DFT results

formula	symmetry	theory	result
SrRuIn₄ intermetallic	#63	r2SCAN meta-GGA	modulus of the ruthenium nuclear quadrupole coupling e²Qq/h 37.0 MHz; frequency of the uppermost Ru NQR line 10.7 MHz
TiSbS₃	#62	r2SCAN+rVV10	modulus of the antimony nuclear quadrupole coupling e²Qq/h 294 MHz; frequency of the uppermost Sb NQR line 87.2 MHz
bismuth cobalt gallium oxide (Bi₂CoGaO₆)	#8	r2SCAN+U	modulus of the cobalt nuclear quadrupole coupling e²Qq/h 157 MHz; frequency of the uppermost Co NQR line 33.6 MHz; EFG Vzz (Ga) -4.33 ×10²¹ V/m²; Ga quadrupolar asymmetry parameter ηQ 0.00; modulus of the gallium nuclear quadrupole coupling e²Qq/h 17.9 MHz; frequency of the uppermost Ga NQR line 8.96 MHz
rubidium chromium vanadium oxide (RbCrV₂O₇)	#13	r2SCAN+U	modulus of the chromium nuclear quadrupole coupling e²Qq/h 10.4 MHz; frequency of the uppermost Cr NQR line 5.91 MHz; EFG Vzz (V) -3.96 ×10²¹ V/m²; V quadrupolar asymmetry parameter ηQ 0.33; modulus of the vanadium nuclear quadrupole coupling e²Qq/h 4.98 MHz; frequency of the uppermost V NQR line 1.05 MHz
BeIBr	#46	r2SCAN+rVV10	modulus of the iodine nuclear quadrupole coupling e²Qq/h 562 MHz; frequency of the uppermost I NQR line 166 MHz; EFG Vzz (Br) -23.3 ×10²¹ V/m²; Br quadrupolar asymmetry parameter ηQ 0.03; modulus of the bromine nuclear quadrupole coupling e²Qq/h 174 MHz; frequency of the uppermost Br NQR line 86.9 MHz
lanthanum zinc arsenide (LaZn₃As₃)	#148	r2SCAN meta-GGA	modulus of the zinc nuclear quadrupole coupling e²Qq/h 3.43 MHz; frequency of the uppermost Zn NQR line 0.945 MHz; EFG Vzz (As) 4.64 ×10²¹ V/m²; As quadrupolar asymmetry parameter ηQ 0.25; modulus of the arsenic nuclear quadrupole coupling e²Qq/h 34.9 MHz; frequency of the uppermost As NQR line 17.6 MHz
strontium titanium oxide (SrTiO₃)	#11	r2SCAN meta-GGA	modulus of the titanium nuclear quadrupole coupling e²Qq/h 24.2 MHz; frequency of the uppermost Ti NQR line 4.85 MHz
Sr₃TaAs₃O	#62	r2SCAN+rVV10	modulus of the oxygen nuclear quadrupole coupling e²Qq/h 0.161 MHz; frequency of the uppermost O NQR line 0.046 MHz
Mg₂NiRh intermetallic	#123	r2SCAN meta-GGA	modulus of the nickel nuclear quadrupole coupling e²Qq/h 3.88 MHz; frequency of the uppermost Ni NQR line 1.94 MHz; EFG Vzz (Rh) -2.23 ×10²¹ V/m²; Rh quadrupolar asymmetry parameter ηQ 0.00
Y2SiBr2	P-3m1	r2SCAN+rVV10	modulus of the bromine nuclear quadrupole coupling e²Qq/h 14.1 MHz; frequency of the uppermost Br NQR line 7.07 MHz
potassium lithium protactinium telluride (K₂Li₂PaTe₄)	#12	r2SCAN+rVV10	modulus of the lithium nuclear quadrupole coupling e²Qq/h 0.025 MHz; frequency of the uppermost Li NQR line 0.014 MHz
Ho₃Ni₆Ga₂ intermetallic	#229	r2SCAN meta-GGA	modulus of the gallium nuclear quadrupole coupling e²Qq/h 20.8 MHz; frequency of the uppermost Ga NQR line 10.4 MHz
C₁₄H₁₇ClO₃S	#4	r2SCAN+rVV10	modulus of the chlorine nuclear quadrupole coupling e²Qq/h 67.2 MHz; frequency of the uppermost Cl NQR line 33.6 MHz
Rb2BeSiTe4	Fddd	r2SCAN+rVV10	modulus of the beryllium nuclear quadrupole coupling e²Qq/h 0.078 MHz; frequency of the uppermost Be NQR line 0.039 MHz; EFG Vzz (Si) -0.43 ×10²¹ V/m²; Si quadrupolar asymmetry parameter ηQ 0.55; EFG Vzz (Te) 42.6 ×10²¹ V/m²; Te quadrupolar asymmetry parameter ηQ 0.49
NbOI₂Cl	#5	r2SCAN+rVV10	modulus of the oxygen nuclear quadrupole coupling e²Qq/h 1.13 MHz; frequency of the uppermost O NQR line 0.337 MHz; EFG Vzz (Cl) -11.0 ×10²¹ V/m²; Cl quadrupolar asymmetry parameter ηQ 0.43; modulus of the chlorine nuclear quadrupole coupling e²Qq/h 21.8 MHz; frequency of the uppermost Cl NQR line 11.2 MHz
C₁₂H₁₁ClO	#9	r2SCAN+rVV10	modulus of the chlorine nuclear quadrupole coupling e²Qq/h 66.9 MHz; frequency of the uppermost Cl NQR line 33.5 MHz